Computed values

formula; space group; system; theory; formation energy at the VBM for charge state +2 [eV]; formation energy at the VBM for charge state +1 [eV]; formation energy at the VBM for charge state 0 [eV]
Ge2SeS; Pmc21; Se vacancy (VSe), growth conditions giving the lowest defect formation energy; r2SCAN+rVV10 with HSE06 band edges; 0.96; 1.34; 1.73